DFT results

SrYCoO4 (space group I4mm, No. 107) by r2SCAN+U → largest thickness-shear coupling k² 1.6 %, max. e31,f (clamped film) 0.82 C/m², energy-harvesting figure of merit FOM_max 3.4 GPa
BaSrAg2Te2F2 (space group P4mm, No. 99), I_Te center, 1a site (0, 0, 0.81), most favorable growth conditions for the defect by r2SCAN with HSE06 band edges (remark: further charges may be stable) → midgap formation energy 1.21 eV
Y2RuAuAl4 (space group Amm2, No. 38) by r2SCAN → ruthenium electric field gradient (EFG) asymmetry parameter 0.37
MgAgSeSO6 (space group Cm, No. 8) by r2SCAN → DOS within ~0.4 eV of E_F 0.259 states/eV per atom, frequency of the highest optical mode at Γ in the computed cell 1106 cm⁻¹
Sr3SbAs (space group P21/c) by r2SCAN+rVV10 → mean atomic volume 35.1 A^3/atom
Cs2PbZn2Te4 (space group C2/m, No. 12) by TASK → harmonic mean of the directional hole effective masses 0.905 m₀
Cs2VF6 (space group Cmcm, No. 63) by HSE06 → largest sphere-integrated V moment magnitude 0.76 μB
Tl(IO3)3 (thallic iodate) (space group R-3, No. 148) by r2SCAN+rVV10 → shear modulus μ 16.3 GPa, modulus of elasticity in tension 43.0 GPa, Poisson's ratio σ 0.32, density 6.13 g cm⁻³, bulk modulus (K) 38.1 GPa, A_U 2.1
Pt5Ge (space group P-1, No. 2) by r2SCAN → mean Bader charge on platinum atoms -0.17 e, mean Bader charge on germanium atoms 0.87 e
SrTiO3 (strontium titanium trioxide) (space group P2_1/m, No. 11), -3% axial strain in the [001] direction by r2SCAN → a-axis lattice constant 5.840 angstrom, b-axis length 3.907 angstrom, c 7.602 angstrom, density 3.795 g cm⁻³, ⟨d_NN⟩ 1.941 angstrom, shortest Ti–neighbor distance in the first coordination shell 1.759 angstrom [measured: unstrained SrTiO3 (isometric, Pm-3m): density = 5.13 g/cm³ (single crystal)]
D022 VNi3 by r2SCAN+D4 → enthalpy of formation -0.23 eV/atom
cubic SiGe(110)/rhombohedral BiI3(01-12) interface by r2SCAN+rVV10 → ideal work of separation 0.71 J/m², shortest nearest-neighbor distance across the interface 2.54 angstrom
half-Heusler YPdSb (space group F-43m), (111) surface, ending in Sb over Pd, from the bulk band edges by HSE06 → E_vac − E_CBM 4.60 eV
NaRhF6 (space group R-3) by r2SCAN+D3(BJ) → theoretical VBM–CBM gap 0.00 eV
Hf2V3Co (space group R-3m, No. 166), +2% axial strain in the [11-20] direction by r2SCAN → a-axis lattice constant 5.105 angstrom, c 12.25 angstrom, density 10.13 g cm⁻³, ⟨d_NN⟩ 2.658 angstrom, shortest V–neighbor distance in the first coordination shell 2.517 angstrom, longest V–X distance (X = first-shell neighbor) 2.599 angstrom
CsNaU2O7 (space group P4/mmm, No. 123) by HSE06 → theoretical VBM–CBM gap 3.57 eV
amorphous arsenic-selenium-sulfur (10 at.% As, 60 at.% Se and 30 at.% S) by r2SCAN+rVV10 (remark: a learned potential made the glass) → density 3.611 g cm⁻³, modulus of elasticity in tension 11.964 GPa, average CN 2.103, average distance between bonded atoms 2.295 angstrom, formation energy per atom (E_form) 0.071 eV/atom
BaRhIn4 (space group Cmcm, No. 63) by r2SCAN → interband contribution to ε_2 at 3 eV 8.6, interband contribution to ε_2 at 5 eV 5.2
hexagonal tungsten bronze-type aluminium trifluoride, V_F center, on the 8g position, fractional coordinates 0.22, 0.73, 0.25 by r2SCAN with HSE06 band edges → (+1/0) donor level above the valence band 7.23 eV, (+1/0) donor level below the conduction band 3.02 eV, (0/-1) acceptor level above the valence band 7.89 eV, (0/-1) acceptor level below the conduction band 2.36 eV
MgHgSe2 (space group P-4m2), +3.6% biaxial strain in the (001) plane, other dimensions held by WC (remark: without LO-TO splitting) → highest Γ-point phonon frequency 242 cm⁻¹
a-Ge–Hf–Ta–Si–O (11.5 at.% Ge, 8.6 at.% Hf, 8.3 at.% Ta, 3.5 at.% Si and 68.1 at.% O) by r2SCAN (remark: a learned potential made the glass) → ε(0) 11.025
Mg2ScTa3N6 (space group C2/m) by r2SCAN → hyperbolic bandwidth 0.90 eV, average imaginary part of the interband relative permittivity (800–2500 nm) 14
antiperovskite Ti3TlC by r2SCAN → mean atomic volume 15.3 A^3/atom
La2ZrPd9 (space group P4/mmm) by r2SCAN (remark: metallic, and in good metals electrons carry most of the heat) → carrier thermal conductivity at room temperature according to the Wiedemann–Franz law 73 W/(m·K), bulk/shear modulus ratio 2.37, P-wave velocity V_P 4.50 km/s, S-wave velocity V_S 2.34 km/s, average elastic wave velocity v_m 2.62 km/s, Debye characteristic temperature 300 K, lower limit of lattice thermal conductivity 0.75 W/(m·K)